Simulation summary

1. Ba3ZrTi2O9 [P4mm]: MACE-MPA-0 (machine-learned potential) cell volume V 210.1 Å³, number of atoms in the cell 15
2. monoclinic MnFe3PTe2Cl2 [Pc]: r2SCAN unit cell volume 388.8 Å³, number of atoms in the cell 18
3. K2IrBr6 [Fm-3m]: r2SCAN unit cell volume 1091 Å³, number of atoms in the cell 36
4. cubic Ca4Au [Pm-3m]: MACE-MPA-0 (machine-learned potential) unit-cell volume 195.4 Å³, number of formula units Z 1
5. MnPS3 [C2/m]: rev-vdW-DF2 (remark: not the ground state) conventional cell volume (20 atoms) 400.3 Å³
6. monoclinic La(OH)Se [P2_1/m]: r2SCAN unit cell volume 158.2 Å³, number of atoms in the cell 8
7. rhombohedral Hg5S2SeTe2 [R3m]: PBEsol unit cell volume (hexagonal axes) 886.5 Å³, number of formula units Z 3, volume per atom 29.55 Å³
8. monoclinic AlVO4 (aluminium orthovanadate) [P2/c]: r2SCAN volume of the conventional unit cell 109.2 Å³, number of atoms in the cell 12, volume per atom 9.100 Å³
9. GdB2C [Pmma]: r2SCAN volume of the unit cell (8 atoms) 92.00 Å³, volume per atom 11.50 Å³
10. tetragonal Hf4RuAl [I422]: rVV10 volume of the unit cell (12 atoms) 240.2 Å³, volume per atom 20.02 Å³
11. K2ZnMnF6 [P4/mmm]: r²SCAN+U conventional cell volume 140.2 Å³, number of formula units Z 1
12. tetragonal Li5Sn2Bi [I4/mmm]: r²SCAN+rVV10 unit-cell volume (16 atoms) 315.8 Å³, volume per atom 19.74 Å³
13. Sc4Ti2Zn7 [R3m]: MACE-MPA-0 (machine-learned potential) volume of the conventional unit cell (hexagonal axes, 39 atoms) 675.3 Å³
14. 1T-manganese disulphide: r2SCAN volume of the unit cell (Z = 1) 58.41 Å³
15. rhombohedral W6Cr7 [R-3m]: PBE cell volume V (hexagonal axes) 536.2 Å³, number of formula units Z 3
16. orthorhombic Hf4PtSi5 [Pmmn]: r2SCAN cell volume V 325.0 Å³, number of atoms in the cell 20
17. CrF3 [R-3c]: r2SCAN cell volume (hexagonal axes) 277.9 Å³, number of atoms in the cell 24, volume per atom 11.58 Å³
18. BaOsO3 [Pm-3m]: r2SCAN volume of the conventional unit cell 65.30 Å³, number of atoms in the cell 5
19. monoclinic RaSc2O4 [C2/c]: r2SCAN unit cell volume (84 atoms) 1206 Å³
20. orthorhombic SrCO3 (strontium carbonate) [Imm2]: WC cell volume V 135.5 Å³, number of formula units Z 2
21. orthorhombic Y2Ni2In [Cmmm]: r²SCAN+rVV10 unit cell volume (10 atoms) 200.7 Å³
22. trigonal TbAu2TlAs2 [P-3m1]: r2SCAN volume of the conventional unit cell 143.1 Å³, number of atoms in the cell 6
23. CaAl3Si [I4mm]: r2SCAN cell volume 200.2 Å³, number of formula units Z 2
24. GaAl2BP4 [Amm2]: PBEsol unit cell volume (Z = 2) 287.9 Å³